Q: What does r²SCAN give for Ba5Mn6C2P6 (I4/mmm)?
A: The cell volume V is 866.8 Å³ and the number of atoms in the cell is 38.

Task: estimate the B3LYP result for BaV6O11 (P63/mmc).
Answer: unit cell volume 401.8 Å³ and number of formula units Z 2

Q: What does r²SCAN give for Al2C4Ga2Zr (P-3m1)?
A: The conventional cell volume (Z = 2) is 218.9 Å³.

Task: estimate the PBE+D3 result for stannic selenide (SnSe2) (P4_2/mnm).
Answer: conventional cell volume 168.7 Å³ and number of formula units Z 2

Task: estimate the r²SCAN+U result for BaCu3O4 (P4/mmm).
Answer: volume of the conventional unit cell 119.8 Å³, number of formula units Z 1 and volume per atom 14.97 Å³

Q: What does PBEsol give for AsSiTa (P4/nmm)?
A: The volume of the unit cell (Z = 2) is 94.86 Å³.

Q: What does revPBE+D3 give for CdCu2S4Si (Pmn2_1)?
A: The volume of the conventional unit cell (Z = 2) is 295.8 Å³.

Q: What does optPBE-vdW give for nickel cyanamide (NiCN2) (P-6m2)?
A: The unit-cell volume (Z = 2) is 79.89 Å³.

Task: estimate the r²SCAN result for AlBa2O4 (I4/mmm).
Answer: unit-cell volume (14 atoms) 204.9 Å³

Task: estimate the r²SCAN result for Al4CuPt (P4/mmm).
Answer: unit cell volume (6 atoms) 98.94 Å³

Q: What does r²SCAN give for FeNb6Ni (Pm-3)?
A: The conventional cell volume (8 atoms) is 131.7 Å³.

Q: What does r²SCAN give for IrSiV2 (Ama2)?
A: The cell volume (Z = 4) is 208.5 Å³.

Task: estimate the BEEF-vdW result for chromium(III) nitride (CrN) (I4/mmm).
Answer: unit cell volume (4 atoms) 35.84 Å³

Task: estimate the r²SCAN result for Al3BN2P2 (Cm).
Answer: conventional cell volume (16 atoms) 209.8 Å³

Task: estimate the LDA result for Au2FeIn (Pmmm).
Answer: cell volume V (4 atoms) 63.97 Å³ and volume per atom 15.99 Å³

Q: What does MS-B86bl give for InLuO8V2 (I-4m2)?
A: The unit cell volume is 309.5 Å³ and the number of formula units Z is 2.

Task: estimate the r²SCAN result for Ge4Y (Cmmm).
Answer: volume of the unit cell (Z = 4) 407.8 Å³

Task: estimate the rev-vdW-DF2 result for WTeO6 (Pmmn).
Answer: unit cell volume 195.2 Å³ and number of atoms in the cell 16

Task: estimate the PBE result for InAl2Sb3 (P3m1).
Answer: unit cell volume (Z = 1) 192.3 Å³

Q: What does revTPSS give for O8Si3Ti (C2/m)?
A: The unit cell volume is 205.5 Å³ and the number of formula units Z is 2.

Q: What does HSE06 give for N6NbTaZn4 (Cm)?
A: The volume of the conventional unit cell (24 atoms) is 304.0 Å³.

Q: What does SCAN give for Al2AsGaN2 (P3m1)?
A: The unit-cell volume (Z = 1) is 82.38 Å³.

Task: estimate the r²SCAN result for Cu5Zr3 (P4/mmm).
Answer: volume of the conventional unit cell (Z = 1) 126.0 Å³

Task: estimate the PBE+D3 result for barium lithium fluoride (LiBaF3) (Pm-3m).
Answer: volume of the unit cell 63.85 Å³ and number of formula units Z 1